Simulation summary

According to r2SCAN+rVV10, CsLuS₂ [R3̄m] has a S_vib(50 K) of 22.4 J/(mol K), a S_vib(100 K) of 57.6 J/(mol K), a S_vib(200 K) of 112.0 J/(mol K), a S_vib(298 K) of 148.4 J/(mol K), a S_vib(600 K) of 216.0 J/(mol K) and a S_vib(1000 K) of 266.4 J/(mol K). When Ta2Si (I4/mcm) is measured, the standard entropy is 105.5 J/(mol K) (298 K). According to r2SCAN, Ta₂Si [I4/mcm] has a S_vib(50 K) of 7.2 J/(mol K), a S_vib(100 K) of 27.3 J/(mol K), a S_vib(200 K) of 62.1 J/(mol K), a S_vib(298 K) of 87.3 J/(mol K), a S_vib(600 K) of 136.2 J/(mol K) and a S_vib(1000 K) of 173.7 J/(mol K).